Simulation summary

Ag3Cu3In2Sn2 in Pm; DFT-r2SCAN (remark: doubtful: the result may have an error that comes from the set-up or the analysis); mean distance from the In site to its first shell of neighbours 2.877 Å